Calculated properties

Crystal & Symmetry & Functional & Conventional cell volume [Å³] & Number of atoms in the cell \\
\hline
Ba(N3)Cl & P21/m & r2SCANh & 193.9 & 10 \\
intermetallic Pd4Au & Immm, no. 71 & PBEsol & 150.3 & 10 \\